Simulation summary

At the vdW-DF-C09 level, Hf₃S₅Te (No. 157) shows a unit-cell volume (Z = 1) of 206.6 Å³.
According to PBE+D3(BJ), NbS₃SeSn (No. 156) has a unit-cell volume (Z = 1) of 125.8 Å³.
At the PBEsol level, Lu₂Sn (No. 194) shows a unit-cell volume (6 atoms) of 147.9 Å³.
According to PBEsol, B20 AlPt has a unit-cell volume of 115.4 Å³ and a number of formula units Z of 4.
At the r2SCAN level, Fe₂Rh₃Si (No. 123) shows a unit-cell volume (Z = 1) of 78.72 Å³.
At the PBEsol level, Ba3Sc4O9 (R-3m) shows a unit-cell volume (hexagonal axes, 48 atoms) of 677.4 Å³ and a volume per atom of 14.11 Å³.
At the optB86b-vdW level, TaNbSe (P4/nmm) shows a unit-cell volume of 112.4 Å³ and a number of formula units Z of 2.
According to r2SCAN, O₇S₂Zn (No. 2) has a unit-cell volume of 264.6 Å³ and a number of formula units Z of 2.